First-principles data

Formula  Symmetry  measured  Method  Remark  E_f [eV per atom]
scandium rhodium silicide (Sc3Rh5Si2)  P4/mbm  -  DFT (r2SCAN)  -  -1.1
Mn2Co3Sn intermetallic  P-3m1  -  DFT (r2SCAN)  -  -0.2
Mg4Au3In intermetallic  R-3m  -  DFT (LDA)  doubtful: it includes the strain energy of another functional's geometry  -0.5
lithium calcium neptunium nitride (LiCa2NpN4)  I4/mmm  -  DFT (r2SCAN)  -  -1.2
gold indium sulfide (AuInS2)  Pmn21  -  DFT (LDA)  doubtful: it includes the strain energy of another functional's geometry  -0.3
Zn3As2O6  Pbam  -  DFT (r2SCAN)  -  -1.5
SrPbAlTaO6  F-43m  -  MACE-MPA-0 (machine-learned potential)  -  -2.8
Ru2AuAl3 intermetallic  P4/mmm  -  rSCAN  doubtful: it includes the strain energy of another functional's geometry  -0.7
KBH4  P42/nmc  KBH4 (Fm-3m): formation enthalpy -227.4 kJ/mol, or -0.3928 eV/atom (298 K)  r2SCAN+D3  -  -0.5
Ag3In intermetallic  I4/mmm  -  r2SCAN+rVV10  -  -0.1
cubic Laves phase CeAl2  -  formation enthalpy -39 kcal/mol (298 K)  r2SCAN+D4  -  -0.5
Hf2ZrSeTe5  P3m1  -  r2SCAN+rVV10  doubtful: it includes the strain energy of another functional's geometry  -1.1
Pd4Pt15Ag intermetallic  P4/mmm  -  DFT (r2SCAN)  -  0.0
Y2ZrRu3  Cmmm  -  DFT (r2SCAN)  -  -0.5
Fe2PtNi4 intermetallic  Imm2  -  DFT (r2SCAN)  -  -0.1
Ca2Ir2In intermetallic  Immm  -  DFT (r2SCAN)  -  -0.5